Formula & Symmetry & Method & Remark & Result \\
\hline
potassium copper thorium selenide K$_2$Cu$_2$ThSe$_4$ & C2/m & r2SCAN meta-GGA & - & net magnetic moment 0.00 μB/formula unit \\
V-Cr compound V$_5$Cr & Cmmm & revTPSS & - & net moment 0.00 μB/formula unit \\
europium niobium sulfide EuNb$_3$S$_6$ & P6$_3$22 & r2SCAN meta-GGA & - & magnetic moment 0.00 μB per formula unit \\
V-Pt compound VPt$_3$ & Pm-3m & r2SCAN+rVV10 & - & magnetic moment 1.38 μB/formula unit \\
bismuth oxide Bi$_2$O$_3$ & I2$_1$3 & r2SCANh & - & total spin moment 0.00 μB/formula unit \\
tantalum indium carbide Ta$_2$In$_2$C & P-3m1 & r2SCAN meta-GGA & - & net magnetic moment 0.00 μB/formula unit \\
LiCuO2 & R-3m & r2SCAN+U+rVV10 & - & magnetic moment per formula unit 0.00 μB \\
Sc5Pt6Cd & Immm & r2SCAN meta-GGA & - & magnetic moment 0.00 μB per formula unit \\
platinum hafnium nitride Pt$_2$Hf$_8$N$_7$ & R-3m & r2SCAN meta-GGA & - & magnetic moment 0.00 μB per formula unit \\
sodium lithium magnesium chloride NaLiMg$_2$Cl$_6$ & C2/m & r2SCAN+rVV10 & - & total spin moment 0.00 μB per formula unit \\
FeRhPt4 & Amm2 & mBEEF & another spin order may be lower & net moment 5.76 μB/formula unit \\
tetragonal Na$_3$PS$_4$ & P-42$_1$c & r2SCAN+rVV10 & - & total magnetic moment 0.00 μB per formula unit \\
Mg7In5 & C2/m & r2SCAN meta-GGA & - & net magnetic moment 0.00 μB/formula unit \\
copper gold fluoride Cu$_2$AuF$_8$ & C2/m & r2SCAN+rVV10 & - & M$_{tot}$ per f.u. 1.00 Bohr magnetons \\
potassium barium copper oxide K$_8$Ba$_7$Cu$_8$O$_{15}$ & Pm & r2SCAN+U & - & total magnetic moment 0.00 μB per formula unit \\
hexagonal ZrO & - & r2SCAN meta-GGA & - & total magnetic moment 0.00 μB/formula unit \\